[r2SCAN+U] monoclinic MnK2P2O7 (space group P21/c, No. 14): shear modulus = 32.1 GPa, Young's modulus = 82.0 GPa, Poisson ratio = 0.28, density = 3.14 g/cm³, hydrostatic bulk modulus = 60.1 GPa, universal anisotropy index = 0.40